| Formula | Space group | Theory | Elastic shear modulus [GPa] | Young modulus [GPa] | ν | Density [g/cm3] | Bulk modulus under hydrostatic loading [GPa] | A^U |
|---|---|---|---|---|---|---|---|---|
| Ca6Zn5Al | Cmmm, #65 | DFT (r2SCAN) | 24.0 | 59.1 | 0.23 | 3.34 | 36.9 | 1.4 |
| Zr4RhBi2 | I4/mcm | DFT (r2SCAN) | 49.4 | 125 | 0.26 | 8.78 | 86.0 | 0.17 |